Calculated properties

LaPd2Ge2 in P4/nmm
functional: r²SCAN
EFG tensor eigenvalue V<sub>zz</sub> for La: 2.69 ×10²¹ V/m²
EFG asymmetry parameter η at the La site: 0.00
La quadrupolar coupling magnitude: 13.4 MHz
position of the highest-frequency peak in the lanthanum NQR spectrum: 2.87 MHz